Calculated properties

Li2Mn3I8 (space group R-3m); r²SCAN+U+rVV10; distance to the convex hull 52 meV atom⁻¹; theoretical density 4.52 g/cm3; DFT+SOC formation energy -0.939 eV per atom